HfNbZn4 [F-43m] was studied in r²SCAN, where its calculated band gap with spin-orbit coupling equals 0.00 eV.

Sr4RhAg3 [R-3m] was studied in vdW-DF-C09, where its volume equals 26.3 Å³ per atom.

K3SbS4 [Cmc21] was studied in r²SCAN+rVV10 and r²SCAN, where its electron Frohlich coupling equals 2.76, its electron polaron binding equals 70 meV, its electron polaron mass equals 1.4 m_e, its hole Frohlich coupling equals 3.84, its hole polaron binding equals 100 meV and its hole polaron mass equals 4.0 m_e.

Within r²SCAN, tetragonal TaHf$_{4}$C$_{5}$ [I4/m] (remark: metallic, and in good metals electrons carry most of the heat) is found to have a bulk over shear modulus of 1.25, a longitudinal sound speed of 6.48 km/s, a transverse sound speed of 4.03 km/s, a mean sound speed of 4.44 km/s, a Debye temperature of 575 K and a minimum lattice thermal conductivity of 1.5 W/(m K).